Calculated properties

LAK gives CsCl-type PdIn (+3% biaxial strain in the (111) plane) (remark: doubtful) an avg. Fermi velocity v_F of 10.18 10⁵ m/s and an energy difference ΔE with respect to the unstrained lattice of 15.25 meV per atom.